First-principles data

Ca4MgSi2N6 (Fddd), Si antisite on the Mg site
functional: r2SCAN with HSE06 band edges
remark: further charges may be stable
unpaired electrons (charge +2): 0.00
unpaired electrons (charge 0): 0.00
unpaired electrons (charge -1): 1
unpaired electrons (charge -2): 0.00

AmSb5O12 (R-3m)
functional: r2SCAN
electrons per atom (filled shells, Sb 5p): 1.2
band centre from the valence band top (filled shells, Sb 5p): -5.22 eV
electrons per atom (filled shells, O 2p): 5.0
band centre from the valence band top (filled shells, O 2p): -3.79 eV

ordered ZnTe0.5Se0.5 (P-4m2), interstitial H
functional: r2SCAN+rVV10 with HSE06 band edges
transition level above valence band (+1/-1): 1.13 eV
transition level below conduction band (+1/-1): 0.85 eV

Ga2AlNAs2 (I-4m2), at p = 5 GPa
functional: r2SCAN
lattice constant a: 3.692 Å
lattice constant c: 15.49 Å
density: 5.195 g/cm³
mean distance to the nearest neighbour: 2.213 Å
shortest distance from N to its first shell of neighbours: 2.067 Å
longest distance from N to its first shell of neighbours: 2.067 Å